First-principles data

Calculations on valence-band holes in Nb3TeCl7 (space group P-3m1) with HSE06 + SOC (remark: The holes are so heavy that they may hop rather than move in bands, which the calculation assumes) yield a Seebeck coefficient at 300 K (doping 1e+18 per cm³) of 678 μV/K, a Seebeck coefficient at 300 K (doping 1e+19 per cm³) of 480 μV/K, a Seebeck coefficient at 300 K (doping 1e+20 per cm³) of 282 μV/K and a Seebeck coefficient at 300 K (doping 1e+21 per cm³) of 89 μV/K. Calculations on CsKPo2 (space group P-6m2) with HSE06 yield a calculated least direct gap of 1.09 eV, a calculated band gap with spin-orbit coupling of 0.09 eV and a calculated least direct gap with spin-orbit coupling of 0.68 eV. Measurements on GaSb (cubic, F-43m) find an electronic permittivity of 14.44 (298 K). Measurements on GaSb (zincblende, F-43m) find a refractive index of 3.82 (298 K). Calculations on GaSb (space group P4_2/mnm) with r2SCAN+rVV10 shifted to the HSE06 gap yield a refractive index at long wavelengths of 3.55, an electronic permittivity of 12.6, a refractive index at 589 nm of 4.21, a birefringence at long wavelengths of 0.154, a birefringence at 589 nm of 0.264 and an onset of direct absorption at 1 per μm of 1.00 eV. Calculations on CoRhGe2 (space group P2_1/c) with r2SCAN yield a formation energy of -0.32 eV per atom. Calculations on La8Al2Sn (space group Immm) with r2SCAN yield a states at the Fermi level of 1.10 per eV per atom. With WC, we obtain for a free-standing 2D crystal of PtTe2 an ionization potential of 4.72 eV. With r2SCAN+rVV10, we obtain for Rb4H2BrCl (space group P2/m) a hole mass (along b) of 7.2 m_e and a hole mass (at 6° from a) of 16 m_e. With r2SCAN, we obtain for SrCaRh2Zn (space group Imm2) a unscreened plasma energy of free electrons of 3.64 eV, a least unscreened plasma energy over polarisations of 2.87 eV, a lowest plasmon of 8.92 eV, a plasmonic quality −ε1/ε2 at 633 nm of 0.01, a sunlight absorbed by an opaque piece of 47 % and a daylight through a 10 nm film of 34 %. With r2SCAN, we obtain for NbSb2 (space group I4/mcm) a mean Bader basin volume (Nb) of 16.0 Å³ and a mean Bader basin volume (Sb) of 25.3 Å³. With r2SCAN+rVV10, we obtain for SrInP (space group P3m1) a hole mass (in the ab plane) of 0.72 m_e and a hole mass (along c) of 0.11 m_e. With r2SCAN+rVV10, we obtain for a neutral Zn vacancy in Hg4ZnTe5 (space group R3m) (Zn-rich) a unrelaxed formation energy of 2.29 eV. Calculations on Pd5Au (space group P4/mmm) with r2SCAN yield a lowest optical phonon at the zone centre (negative if imaginary) of 59.82 cm⁻¹. Calculations on Sr2TlN (space group Cmcm) with r2SCAN+rVV10 yield a plasma frequency of 2.73 eV, a rms Fermi velocity of 4.33 ×10⁵ m/s, a resistivity times mean free path of 30.8 ×10⁻¹⁶ Ω m², a lowest plasma frequency of 0.83 eV, a highest plasma frequency of 3.91 eV and a resistivity times mean free path along best axis of 16.2 ×10⁻¹⁶ Ω m². With r2SCAN+U, we obtain for CaFe2(HPO4)(PO4)2 (space group P2_1/c) an energy above hull of 0.0 meV/atom and a density of 3.52 g/cm³. Calculations on delta-Er2S3 with r2SCAN yield an electron mass (along b) of 0.33 m_e, an electron mass (at 4° from the normal to the bc plane) of 0.80 m_e and an electron mass (at 4° from c) of 2.4 m_e. Calculations on CsKRuI6 (space group R-3m) (superlattice period 2 + 2) with PBEsol yield a density of 5.096 g/cm³, a mean distance to the nearest neighbour of 2.946 Å, a lattice constant a of 7.818 Å, a lattice constant c of 38.21 Å, a mean distance from K to its 12 nearest neighbours of 3.894 Å and a mean distance from Cs to its 12 nearest neighbours of 3.920 Å. Calculations on Y2Rh2Ge (space group C2/c) with r2SCAN yield a phonon-limited resistivity at 300 K along the best direction of 59.89 μΩ cm. With PBEsol, we obtain for SrGaB2O6 (space group R-3) a density of states within about 0.4 eV of the Fermi level of 0.568 states/eV per atom. With SevenNet-l3i5 (machine-learned potential), we obtain for a neutral tin vacancy defect (Vac_{Sn}) (site 1 of 3) in Sn3Si7 (space group Imm2) (tin-rich, 30 atoms/cell) a formation energy of -0.09 eV. With r2SCAN+U, we obtain for NaV3(PO4)3 (space group Ima2) an energy above hull of 0.0 meV/atom and a density of 3.40 g/cm³. Calculations on Sb3S2 (space group I4/mmm) with LDA yield a formation energy of 0.03 eV per atom. With r2SCAN, we obtain for Hf3SnCN (space group P-3m1) a colour CIELAB (L*) of 80, a colour CIELAB (a*) of 0.00, a colour CIELAB (b*) of 5 and a colour CIELAB (C*) of 5. Calculations on cuspidine-type Gd4Ga2O9 (evaluated at temperature T = 300 K) with r2SCAN yield a lattice thermal conductivity (a) of 2.8 W/(m K), a lattice thermal conductivity (b) of 2.6 W/(m K) and a lattice thermal conductivity (c) of 2.3 W/(m K). Calculations on NaCaCrVO4 (space group P2/m) with r2SCAN yield a net magnetic moment of 0.00 μB per atom.